Computed values

PBE run on HfNb3Si2C6 (P3m1) finished: conventional cell volume = 159.5 Å³, number of atoms in the cell = 12, volume per atom = 13.29 Å³
PBE run on cubic Si₃N₄ finished: conventional cell volume = 472.6 Å³, number of atoms in the cell = 56
rev-vdW-DF2 run on PbS (Cmcm) finished: conventional cell volume (8 atoms) = 208.0 Å³
LDA run on Pd₂AgSb (P4/mmm) finished: conventional cell volume = 65.81 Å³, number of formula units Z = 1
PET-OMAD-S (machine-learned potential) run on Cu₃AuIn₈ (Pm-3m) finished: conventional cell volume = 253.4 Å³, number of atoms in the cell = 12
r2SCAN run on ZrHfGa₆ (P4/mmm) finished: conventional cell volume (8 atoms) = 135.6 Å³
r2SCAN+D4 run on Sb4Te (P-3m1) finished: conventional cell volume (Z = 8) = 1252 Å³
r2SCAN+rVV10 run on MgZnTe₂ (Pna2₁) finished: conventional cell volume (16 atoms) = 491.7 Å³, volume per atom = 30.73 Å³
HSE06 run on Ni6AgAl2 (Fmmm) (remark: doubtful: it relaxed to a cell whose proportions differ from the given one's by over 8%) finished: conventional cell volume = 423.3 Å³, number of atoms in the cell = 36
r2SCAN+U run on HfTiMoO₆ (P4₂nm) finished: conventional cell volume = 207.5 Å³, number of atoms in the cell = 18
PET-MAD-S 1.6+D3(BJ) (machine-learned potential) run on orthorhombic InS (Pnnm) finished: conventional cell volume = 190.9 Å³, number of atoms in the cell = 8
PBEsol run on Mg₅S₃Se₂ (Cm) finished: conventional cell volume (20 atoms) = 478.5 Å³, volume per atom = 23.93 Å³
r2SCAN+U run on Ba₃U₂O₇ (C2) finished: conventional cell volume = 448.6 Å³, number of atoms in the cell = 24, volume per atom = 18.69 Å³
PET-MAD-S 1.6 (machine-learned potential) run on Sn₃C₂Ge (I-4m2) finished: conventional cell volume = 235.8 Å³, number of formula units Z = 2, volume per atom = 19.65 Å³
r2SCAN run on AuSb (R-3m) finished: conventional cell volume (hexagonal axes) = 282.1 Å³, number of atoms in the cell = 12, volume per atom = 23.51 Å³
MEAM (force field) run on CoCu (Cm) finished: conventional cell volume (12 atoms) = 139.1 Å³, volume per atom = 11.59 Å³
r2SCAN+rVV10 run on Gd₂WO₆ (P2₁2₁2₁) finished: conventional cell volume (Z = 4) = 479.2 Å³
r2SCAN+U run on Na₂UO₃ (C2/m) finished: conventional cell volume (Z = 4) = 345.4 Å³, volume per atom = 14.39 Å³
r2SCAN run on K₃Ca(PO₄)₂ (C2/m) finished: conventional cell volume = 413.6 Å³, number of formula units Z = 2, volume per atom = 14.77 Å³
r2SCAN run on Sr₄ZnGa (P-1) finished: conventional cell volume = 464.8 Å³, number of formula units Z = 2, volume per atom = 38.73 Å³
r2SCAN+rVV10 run on KGaSe₂ (C2/c) finished: conventional cell volume (Z = 4) = 465.1 Å³
r2SCAN run on LaMgZnTaO₆ (P4₂/n) finished: conventional cell volume (40 atoms) = 470.4 Å³
r2SCAN run on FeCo₉Ge₂₀ (R-3m) finished: conventional cell volume (hexagonal axes) = 1329 Å³, number of atoms in the cell = 90
PBEsol run on zinc-blende ZnSe (F-43m) finished: conventional cell volume = 179.5 Å³, number of formula units Z = 4
MACE-MPA-0 (machine-learned potential) run on ScAgO (P4/nmm) finished: conventional cell volume = 96.71 Å³, number of atoms in the cell = 6, volume per atom = 16.12 Å³
PBEsol run on RbEuS₂ (R-3m) finished: conventional cell volume (hexagonal axes) = 332.9 Å³, number of atoms in the cell = 12, volume per atom = 27.75 Å³
vdW-DF3-opt2 run on MgPbSe₂ (P-3m1) finished: conventional cell volume = 99.49 Å³, number of atoms in the cell = 4
r2SCAN+rVV10 run on Rb₂Pu₃S₆ (C2/m) finished: conventional cell volume (Z = 2) = 665.3 Å³, volume per atom = 30.24 Å³
PET-OMat-S (machine-learned potential) run on YScAl6 (P-6m2) finished: conventional cell volume (8 atoms) = 149.2 Å³
r2SCAN run on Ni₆InSn (P-6m2) finished: conventional cell volume = 100.5 Å³, number of atoms in the cell = 8, volume per atom = 12.56 Å³
r2SCAN run on Ni2GaO4 (Fd-3m) finished: conventional cell volume (56 atoms) = 549.4 Å³
PBE run on Al (P6/mmm) finished: conventional cell volume (3 atoms) = 51.46 Å³